According to PET-MAD-S 1.6 (machine-learned potential), Cs2K2H3Br [Pmmm] has a cell volume V (Z = 1) of 267.5 Å³.